DFT results

With r2SCAN+U+rVV10, we obtain for the manganese gold bromide MnAu₂Br₆ (#15) a cell volume V of 1013 Å³ and a number of atoms in the cell of 36.

With r2SCAN, we obtain for LuZnAsO (P4/nmm) a cell volume V of 132.5 Å³, a number of formula units Z of 2 and a volume per atom of 16.56 Å³.

With LDA, we obtain for the sodium indium bromide NaIn₂Br₃ (#71) a cell volume V (12 atoms) of 362.3 Å³.

Calculations on intermetallic Sc₄MoIr₃ (#139) with PET-OMat-S (machine-learned potential) yield a cell volume V of 274.5 Å³, a number of atoms in the cell of 16 and a volume per atom of 17.16 Å³.